At the HSE06 level, Ga on the Se site in CaGa2Se4 (I422, #97) (remark: further charges may be stable) shows a (3+/+) defect level above the top of the valence band of 0.81 eV, a (3+/+) defect level below the bottom of the conduction band of 1.82 eV, a (+/0) defect level above the top of the valence band of 1.81 eV, a donor ionization energy (+/0) of 0.82 eV, an acceptor ionization energy (0/-) of 1.84 eV and a (0/-) defect level below the bottom of the conduction band of 0.79 eV.

At the HSE06 level, Ag4NiZn3 (P4/mmm) shows a N(E) within ~0.2 eV of EF of 0.291 states/eV per atom.

According to r²SCAN+rVV10, Na2HgAuBr6 (P1, #1) has a mean Na Bader volume of 9.7 Å3, a mean Hg Bader volume of 23.0 Å3, a mean Au Bader volume of 22.2 Å3 and a mean Br Bader volume of 37.9 Å3.

According to r2SCAN, Zr31AgGa16 (Fmm2, #42) has an average volume per atom of 20.3 Å^3/atom.

At the r²SCAN+rVV10 level, AgPb2Br5 (C2/c, #15) shows a C46 of -0.8 GPa.

At the r2SCAN level, SrMg2InSn (I4mm) shows an ε2 at 0.5 eV excluding the intraband (Drude) term of 7.7, an ε2 at 0.75 eV excluding the intraband (Drude) term of 4.1, an ε2 at 1 eV excluding the intraband (Drude) term of 9.3, an ε2 at 1.25 eV excluding the intraband (Drude) term of 17, an ε2 at 1.5 eV excluding the intraband (Drude) term of 24 and an ε2 at 2 eV excluding the intraband (Drude) term of 24.

At the r2SCAN level, MgHfIn (P6_3/mmc, #194) shows a Vzz(Mg) of 0.97 ×10²¹ V/m², a quadrupole asymmetry parameter for magnesium of 0.00, a size of the Mg NMR quadrupolar coupling CQ of 4.65 MHz, a max. NQR freq. (Mg) of 1.40 MHz, a Vzz(Hf) of -32.9 ×10²¹ V/m² and a quadrupole asymmetry parameter for hafnium of 0.00.

According to PET-MAD-S 1.6 (machine-learned potential), BaCuGe (P6_3/mmc, #194) has a lowest ω_opt(Γ) (< 0 if imaginary) of 66.03 1/cm.

According to r2SCAN, CoRuS4 (P2_1/c, #14) has an unscreened plasma frequency of 0.84 eV, a root mean square (RMS) electron velocity on the Fermi surface of 2.47 ×10⁵ m/s, a λ × ρ0 of 184 ×10⁻¹⁶ Ω m², a min. plasma freq. of 0.65 eV, a maximum plasma frequency of 0.93 eV and a resistivity × MFP along the best axis of 151 ×10⁻¹⁶ Ω m².

According to HSE06, Pt on La's site in amorphous La2O3 (mean over sites) (remark: this method missed its lab check; a learned potential made the glass) has a +1 → 0 charge transition level above the valence band top, atoms fixed in the relaxed structure of charge state +1 of 3.16 eV, an EC − Et, vertical transition +1 → 0 of 1.59 eV, a 0 → +1 charge transition level above the valence band top, atoms fixed in the relaxed structure of charge state 0 of 0.24 eV, an EC − Et, vertical transition 0 → +1 of 4.51 eV, a 0 → -1 charge transition level above the valence band top, atoms fixed in the relaxed structure of charge state 0 of 2.84 eV and an EC − Et, vertical transition 0 → -1 of 1.91 eV.

At the HSE06 level, Ca2AlTaO6 (Fm-3m, #225) (lattice parameters set to Sr2AlTaO6 values) shows a lowest ω_opt(Γ) (< 0 if imaginary) of -172.5 1/cm.

According to TPSS, Y3Pt2Ag3 (P-62m, #189) (remark: doubtful: it includes the strain energy of another functional's geometry) has a formation enthalpy of -0.70 eV/atom.

At the MACE-MPA-0 (machine-learned potential) level, RuPd3 (Pm-3m, #221) shows a Hill-averaged shear modulus GH of 75.78 GPa, a modulus of elasticity (Hill average) of 199.7 GPa, an elastic stiffness c11 of 239.5 GPa, an elastic stiffness c12 of 154.1 GPa, an elastic stiffness c44 of 111.3 GPa and a polycrystalline Poisson's ratio ν (Hill average) of 0.318.

At the r²SCAN+rVV10 level, AlNOF4 (Pbcm) shows a formation enthalpy of -2.48 eV/atom.

According to r²SCAN+U, LiTiV2O6 (P1) has an electron effective mass at 14° from [111] of 3.7 mₑ, a me* at 12° from the (010) plane normal of 4.5 mₑ and an electron effective mass at 15° from [10−1] of 9.6 mₑ.

At the HSE06 + SOC level, SbAsTeSe2 (R3m, #160) shows a Seebeck coefficient along a at zero doping and T = 300 K of -291 μV K⁻¹, a Seebeck coefficient along a at zero doping and T = 600 K of -120 μV K⁻¹, a Seebeck coefficient along a at zero doping and T = 900 K of -78 μV K⁻¹, an intrinsic c-axis thermopower at room temperature of 129 μV K⁻¹, an intrinsic c-axis thermopower at 600 K of 196 μV K⁻¹ and an intrinsic c-axis thermopower at 900 K of 190 μV K⁻¹.

According to r2SCAN, Nb5Rh (Cmmm) has a formation enthalpy of -0.19 eV/atom.

At the HSE06 + SOC level, electron carriers in ordered AgInSe0.5S1.5 (C2, #5) shows a Seebeck coefficient (1e+18 cm⁻³ doping, 900 K) of -401 μV K⁻¹, a Seebeck coefficient (1e+19 cm⁻³ doping, 900 K) of -213 μV K⁻¹ and a Seebeck coefficient (1e+20 cm⁻³ doping, 900 K) of -77 μV K⁻¹.

According to r2SCAN, Rb2(H3PO4)(SeO4) (Pc, #7) has a C11 of 39.4 GPa, a C12 of 14.0 GPa, a C13 of 11.8 GPa, a C22 of 56.6 GPa, a C23 of 13.2 GPa and a C33 of 39.0 GPa.

At the r2SCAN level, Cu2IrS4 (Imma) shows a nearest-neighbour bond length d(Cu–S) of 2.27 Å and a nearest-neighbour bond length d(Ir–S) of 2.35 Å.

According to r2SCAN, HfTa2Nb3 (P4/mmm, #123) has a C11 of 233 GPa, a C12 of 116 GPa, a C13 of 133 GPa, a C33 of 222 GPa, a C44 of 33.2 GPa and a C66 of 35.2 GPa.

According to r²SCAN+rVV10, MnSeS (C2/m) has a density of electronic states at εF of 0.12 per eV per atom.

At the PBEsol level, Cu3AuAl4 (P4/mmm, #123) (remark: without LO-TO splitting) shows a highest-frequency Γ mode without LO–TO splitting of 303 1/cm.

According to HSE06, LuPa2O6 (Immm) has a calculated bandgap of 0.00 eV.